DFT results

Formula & Symmetry & Theory & Remark & Net moment per formula unit [μB] \\
\hline
SnPdGe & P3m1, trigonal & DFT (r2SCAN) & - & 0.00 \\
NpNaRb₂O₄ & P2/m, monoclinic & r2SCAN+U & - & 2.0 \\
Cd₂SrO₃ & Cmcm, orthorhombic & DFT (r2SCAN) & - & 0.00 \\
V₃Lu₃Sb₄ & I4̄3d, cubic & DFT (PBE) & another spin order may be lower & 10.82 \\
ZnAu₂Ti & Fm3̄m, cubic & DFT (r2SCAN) & - & 0.00 \\
CsCeC₂N₄ & C2/c, monoclinic & DFT (r2SCAN) & the magnetic order is undecided & 0.00 \\
PdRb₂Si₅S₁₂ & P4/nbm, tetragonal & DFT (r2SCAN) & - & 0.00 \\
K₂S₂O₃ & Pnma, orthorhombic & r2SCAN+rVV10 & - & 0.00 \\